First-principles data

magnesium iron oxide Mg4FeO5 (P2_1/m)
functional: r2SCAN+U
magnetic moment: 0.00 μB per formula unit

copper aluminum sulfide CuAl5S8 (F-43m)
functional: r2SCAN+rVV10
magnetic moment: 0.00 μB per formula unit

CdMnTe2 (Pmm2)
functional: LDA
remark: not the ground state
total spin moment: 5.0 μB/formula unit

KFeO2 (potassium ferrite) (C2/c)
functional: r2SCAN+U
net magnetic moment: 0.00 μB per formula unit

Y3Pt intermetallic (Pnma)
functional: r2SCAN
net magnetisation per formula unit: 0.57 μB

ScSbO2S (Pnma)
functional: HSE06+D3
magnetic moment per formula unit: 0.00 μB

AlPO4 (aluminum phosphate) (I-4)
functional: r2SCAN
net magnetisation per formula unit: 0.00 μB

LiPr2S3H (Immm)
functional: r2SCAN
remark: another spin order may be lower
net moment per formula unit: 4.00 μB

tungsten rhenium carbide WReC2 (P-6m2)
functional: r2SCAN
total spin moment per formula unit: 0.00 μB

calcium tin telluride Ca3SnTe4 (Pm-3m)
functional: r2SCAN+rVV10
magnetic moment: 0.00 μB per formula unit

C28H40Cl4N2Nb (P1)
functional: r2SCAN+rVV10
magnetic moment: 1.00 μB per formula unit

L12 uranium trialuminide
functional: LDA (VWN)
remark: not the ground state
net magnetisation per formula unit: 2.08 μB

Ba8PdAu4 intermetallic (R-3m)
functional: r2SCAN
magnetic moment: 0.00 μB/formula unit

Co3Si (P63/mmc)
functional: LDA
magnetic moment per formula unit: 0.00 μB

Ga3AsS3 (R3m)
functional: r2SCAN+rVV10
net moment per formula unit: 0.00 μB

full-Heusler Co2FeAl
functional: HSE06
total magnetic moment: 5.09 μB/formula unit

Rh13Pt3 (Amm2)
functional: PBEsol
net moment per formula unit: 0.00 μB

ScZr2Pt2 intermetallic (I4/mmm)
functional: r2SCAN
magnetic moment: 0.00 μB per formula unit

La4Zn3O4TeSe2S2 (I-4m2)
functional: HSEsol
magnetic moment: 0.00 μB/formula unit

ilmenite-type manganese metastannate (R-3)
functional: TPSS
magnetic moment: 0.00 μB/formula unit

Co3Ni3Pt2 (Pmmm)
functional: HSE12s
remark: another spin order may be lower
total spin moment: 9.96 μB per formula unit

hafnium rhenium silicide HfReSi (P-62m)
functional: r2SCAN
total spin moment: 0.00 μB per formula unit

sodium lithium molybdenum fluoride NaLi2MoF6 (R-3)
functional: PBEsol+SOC
remark: another spin order may be lower
total spin moment: 3.00 μB/formula unit

UPSe (P4/nmm)
functional: HSE06
magnetic moment: 2.18 μB per formula unit